Simulation summary

Ga$_{2}$MgGeN$_{4}$ in No. 121, Li$_\text{Mg}$ defect; r2SCAN with HSE06 band edges (remark: further charges may be stable); emission width at 300 K (electron capture at charge 0): 0.53 eV